| crystal | symmetry | theory | result |
|---|---|---|---|
| CaCu5 | #191 | r2SCAN meta-GGA | copper 3d occupation number per atom 9.8; DOS-weighted average of E − EF over occupied Cu 3d states -3.14 eV |
| Al2CuLaNi | #129 | r2SCAN meta-GGA | lanthanum 5d occupation number per atom 2.3; DOS-weighted average of E − EF over occupied La 5d states -2.25 eV; lanthanum 4f occupation number per atom 0.2; DOS-weighted average of E − EF over occupied La 4f states -1.60 eV; nickel 3d occupation number per atom 8.9; DOS-weighted average of E − EF over occupied Ni 3d states -1.81 eV |
| Ni4TaTi | #123 | r2SCAN meta-GGA | titanium 3d occupation number per atom 2.9; DOS-weighted average of E − EF over occupied Ti 3d states -2.08 eV; tantalum 5d occupation number per atom 4.1; DOS-weighted average of E − EF over occupied Ta 5d states -3.15 eV; nickel 3d occupation number per atom 8.8; DOS-weighted average of E − EF over occupied Ni 3d states -1.96 eV |
| C5H4CuO4 | #92 | r2SCAN+rVV10 | copper 3d occupation number per atom 9.2; Cu 3d-band center vs. VBM (occupied states) -2.07 eV; hydrogen 1s occupation number per atom 0.7; H 1s-band center vs. VBM (occupied states) -6.20 eV; carbon 2p occupation number per atom 2.4; C 2p-band center vs. VBM (occupied states) -5.22 eV |
| C13H12Cl2FeN3O3 | P-1 | r2SCAN+rVV10 | nitrogen 2p occupation number per atom 3.6; N 2p-band center vs. VBM (occupied states) -4.52 eV; hydrogen 1s occupation number per atom 0.7; H 1s-band center vs. VBM (occupied states) -5.84 eV; iron 3d occupation number per atom 5.8; Fe 3d-band center vs. VBM (occupied states) -4.10 eV |
| F8Sn2Zr | #12 | r2SCAN+rVV10 | fluorine 2p occupation number per atom 5.6; F 2p-band center vs. VBM (occupied states) -3.89 eV |
| NpO8PbSc2 | #65 | r2SCAN meta-GGA | lead 6s occupation number per atom 0.9; Pb 6s-band center vs. VBM (occupied states) -7.37 eV; lead 6p occupation number per atom 0.8; Pb 6p-band center vs. VBM (occupied states) -3.83 eV; scandium 3d occupation number per atom 1.1; Sc 3d-band center vs. VBM (occupied states) -2.88 eV |
| Al2CGe2Y2 | #139 | r2SCAN meta-GGA | yttrium 4d occupation number per atom 2.1; DOS-weighted average of E − EF over occupied Y 4d states -3.00 eV; aluminum 3p occupation number per atom 1.7; germanium 4s occupation number per atom 1.3; DOS-weighted average of E − EF over occupied Ge 4s states -8.57 eV; germanium 4p occupation number per atom 3.2 |
| ordered CuIn0.5Ga0.5Te2 | #121 | r2SCAN+rVV10 | copper 3d occupation number per atom 9.8; Cu 3d-band center vs. VBM (occupied states) -2.36 eV; indium 5s occupation number per atom 1.2; In 5s-band center vs. VBM (occupied states) -6.48 eV; indium 5p occupation number per atom 1.7; gallium 4s occupation number per atom 1.2 |
| S2SeTe3Y6 | #12 | r2SCAN+rVV10 | yttrium 4d occupation number per atom 2.2; tellurium 5s occupation number per atom 1.6; DOS-weighted average of E − EF over occupied Te 5s states -12.61 eV; tellurium 5p occupation number per atom 4.6; DOS-weighted average of E − EF over occupied Te 5p states -4.19 eV; selenium 4p occupation number per atom 4.5 |
| ScMnCu4In2 | P4/mmm | r2SCAN meta-GGA | indium 5s occupation number per atom 1.3; DOS-weighted average of E − EF over occupied In 5s states -6.51 eV; indium 5p occupation number per atom 3.0; DOS-weighted average of E − EF over occupied In 5p states -3.19 eV |
| CaPt5B2 | Immm | r2SCAN meta-GGA | platinum 5d occupation number per atom 8.9; DOS-weighted average of E − EF over occupied Pt 5d states -3.73 eV; boron 2p occupation number per atom 2.5; DOS-weighted average of E − EF over occupied B 2p states -5.01 eV |
| La2S3 | Pnma | r2SCAN+rVV10 | lanthanum 5d occupation number per atom 1.8; lanthanum 4f occupation number per atom 0.2; La 4f-band center vs. VBM (occupied states) -1.34 eV; sulfur 3p occupation number per atom 4.7; S 3p-band center vs. VBM (occupied states) -1.80 eV |
| Ba6AsN2Br3 | C2/m | r2SCAN+rVV10 | barium 5p occupation number per atom 6.0; Ba 5p-band center vs. VBM (occupied states) -12.72 eV; arsenic 4s occupation number per atom 1.8; As 4s-band center vs. VBM (occupied states) -8.39 eV; arsenic 4p occupation number per atom 4.9; As 4p-band center vs. VBM (occupied states) -0.48 eV |
| AuGa3Ge2La3 | #189 | r2SCAN meta-GGA | germanium 4p occupation number per atom 2.7; DOS-weighted average of E − EF over occupied Ge 4p states -2.36 eV |
| AgAs2Pd7 | #139 | r2SCAN meta-GGA | palladium 4d occupation number per atom 9.3; DOS-weighted average of E − EF over occupied Pd 4d states -2.99 eV; silver 4d occupation number per atom 9.8; DOS-weighted average of E − EF over occupied Ag 4d states -4.16 eV; arsenic 4s occupation number per atom 1.6; DOS-weighted average of E − EF over occupied As 4s states -12.38 eV |
| CrFe4Ga | #74 | r2SCAN meta-GGA | chromium 3d occupation number per atom 5.1; DOS-weighted average of E − EF over occupied Cr 3d states -2.69 eV; iron 3d occupation number per atom 6.7; DOS-weighted average of E − EF over occupied Fe 3d states -2.72 eV; gallium 4s occupation number per atom 1.2; DOS-weighted average of E − EF over occupied Ga 4s states -7.53 eV |
| NPtV2 | #166 | r2SCAN meta-GGA | vanadium 3d occupation number per atom 3.7; DOS-weighted average of E − EF over occupied V 3d states -2.82 eV; platinum 5d occupation number per atom 8.9; DOS-weighted average of E − EF over occupied Pt 5d states -3.89 eV; nitrogen 2p occupation number per atom 4.1; DOS-weighted average of E − EF over occupied N 2p states -6.78 eV |
| O3Pm2 | #12 | r2SCAN meta-GGA | promethium 5d occupation number per atom 1.2; Pm 5d-band center vs. VBM (occupied states) -1.95 eV; oxygen 2p occupation number per atom 4.9; O 2p-band center vs. VBM (occupied states) -1.34 eV |
| Sr3RhIn3Sn2 | P-62m | r2SCAN meta-GGA | tin 5s occupation number per atom 1.5; DOS-weighted average of E − EF over occupied Sn 5s states -7.04 eV; tin 5p occupation number per atom 3.4; DOS-weighted average of E − EF over occupied Sn 5p states -1.67 eV |
| PaPuS4Tl2 | #10 | r2SCAN+rVV10 | thallium 6s occupation number per atom 1.9; DOS-weighted average of E − EF over occupied Tl 6s states -5.87 eV; thallium 6p occupation number per atom 0.9; protactinium 6d occupation number per atom 2.4; protactinium 5f occupation number per atom 1.8; DOS-weighted average of E − EF over occupied Pa 5f states -1.34 eV |
| Na3VO2(HIO6)·5H2O | #2 | r2SCAN+rVV10 | oxygen 2p occupation number per atom 5.0; O 2p-band center vs. VBM (occupied states) -2.43 eV |
| C2H5Cl | #14 | r2SCAN+rVV10 | carbon 2p occupation number per atom 3.3; hydrogen 1s occupation number per atom 0.7; H 1s-band center vs. VBM (occupied states) -3.92 eV; chlorine 3p occupation number per atom 5.2; Cl 3p-band center vs. VBM (occupied states) -1.29 eV |
| LaGdO2Cl2 | P4mm | r2SCAN meta-GGA | gadolinium 4f occupation number per atom 7.1; Gd 4f-band center vs. VBM (occupied states) -2.53 eV; oxygen 2p occupation number per atom 4.8; O 2p-band center vs. VBM (occupied states) -1.23 eV; chlorine 3p occupation number per atom 5.4; Cl 3p-band center vs. VBM (occupied states) -1.87 eV |
| AuLaS | #166 | r2SCAN+rVV10 | lanthanum 5d occupation number per atom 1.8; lanthanum 4f occupation number per atom 0.2; DOS-weighted average of E − EF over occupied La 4f states -2.80 eV; gold 5d occupation number per atom 9.7; DOS-weighted average of E − EF over occupied Au 5d states -4.47 eV; sulfur 3p occupation number per atom 4.6 |
| LiNp2I8 | P-1 | r2SCAN+rVV10 | neptunium 6d occupation number per atom 2.1; neptunium 5f occupation number per atom 4.1; Np 5f-band center vs. VBM (occupied states) -0.95 eV; iodine 5p occupation number per atom 5.2; I 5p-band center vs. VBM (occupied states) -2.12 eV |
| CaCl6SnSr | #102 | r2SCAN+rVV10 | tin 5s occupation number per atom 2.0; Sn 5s-band center vs. VBM (occupied states) -4.24 eV; tin 5p occupation number per atom 1.3; chlorine 3p occupation number per atom 5.7; Cl 3p-band center vs. VBM (occupied states) -2.34 eV |
| Cu3PdTi8 | #123 | r2SCAN meta-GGA | titanium 3d occupation number per atom 2.9; DOS-weighted average of E − EF over occupied Ti 3d states -1.43 eV; palladium 4d occupation number per atom 9.3; DOS-weighted average of E − EF over occupied Pd 4d states -3.72 eV; copper 3d occupation number per atom 9.7; DOS-weighted average of E − EF over occupied Cu 3d states -3.55 eV |
| Cl6KLiPu | #163 | r2SCAN+U | potassium 3p occupation number per atom 6.0; K 3p-band center vs. VBM (occupied states) -11.32 eV; plutonium 6d occupation number per atom 2.2; plutonium 5f occupation number per atom 4.8; Pu 5f-band center vs. VBM (occupied states) -1.51 eV; chlorine 3p occupation number per atom 5.4 |
| CuLa5O7S5Ti2 | #62 | r2SCAN meta-GGA | lanthanum 5d occupation number per atom 1.4; La 5d-band center vs. VBM (occupied states) -3.51 eV; lanthanum 4f occupation number per atom 0.2; La 4f-band center vs. VBM (occupied states) -2.53 eV; copper 3d occupation number per atom 9.7; Cu 3d-band center vs. VBM (occupied states) -1.43 eV |
| AgCa2Sn2 | #127 | r2SCAN meta-GGA | silver 4d occupation number per atom 9.8; DOS-weighted average of E − EF over occupied Ag 4d states -4.93 eV; tin 5s occupation number per atom 1.7; DOS-weighted average of E − EF over occupied Sn 5s states -7.24 eV; tin 5p occupation number per atom 3.6; DOS-weighted average of E − EF over occupied Sn 5p states -2.06 eV |
| Br6Cs2InTl3 | #12 | r2SCAN+rVV10 | cesium 5p occupation number per atom 6.0; Cs 5p-band center vs. VBM (occupied states) -7.69 eV; thallium 6s occupation number per atom 2.0; Tl 6s-band center vs. VBM (occupied states) -3.98 eV; thallium 6p occupation number per atom 0.8; indium 5s occupation number per atom 1.9 |